Computed values

Formula  Symmetry  Functional  Result
RaSrNi2Si2  Pmc21  r²SCAN  unit cell volume (12 atoms) 289.4 Å³; volume per atom 24.12 Å³
Ga4AlAs3Sb2  R3m  r²SCAN  conventional cell volume (hexagonal axes, 30 atoms) 755.0 Å³; volume per atom 25.17 Å³
dititanium nitride  No. 166  BLYP  unit-cell volume (hexagonal axes) 117.2 Å³; number of atoms in the cell 9; volume per atom 13.03 Å³
ZrSe  P63mc  GGA-PBEsol  conventional cell volume (4 atoms) 91.95 Å³